GGA-PBEsol run on CeAs5 (space group P21/m, No. 11) finished: cell volume V = 258.6 Å³, number of formula units Z = 2, volume per atom = 21.55 Å³
PBEsol+D3(BJ) run on AlAuTe2 (space group I-42d, No. 122) finished: unit-cell volume = 456.2 Å³, number of atoms in the cell = 16
DFT-LDA run on ZnTiMoO6 (space group Cm) finished: unit cell volume (18 atoms) = 202.4 Å³
HSE run on BiLiSi2O6 (space group C2/c, No. 15) finished: unit cell volume = 471.2 Å³, number of atoms in the cell = 40, volume per atom = 11.78 Å³